barium lithium silver phosphide (Ba4Li3AgP4) (space group Imm2)
functional: GGA-PBEsol
unit-cell volume: 593.6 Å³
number of formula units Z: 2

TeSeO6 (space group C2)
functional: r²SCAN+D3(BJ)
unit cell volume: 199.4 Å³
number of formula units Z: 2

aluminum vanadate (AlVO4) (space group Cmcm)
functional: GGA-PBEsol
unit-cell volume: 259.0 Å³
number of atoms in the cell: 24

Ti3Sb2(PO4)6 (space group R3)
functional: r²SCAN
volume of the conventional unit cell (hexagonal axes): 1395 Å³
number of formula units Z: 3
volume per atom: 13.29 Å³